Compound  Symmetry  Theory  two-signed thermopower at 600 K [μV K⁻¹]
hexagonal yttrium antimonide  P6̄m2, hexagonal  Boltzmann transport in two models of scattering (r2SCAN's bands fitted to HSE06's, with spin-orbit coupling)  65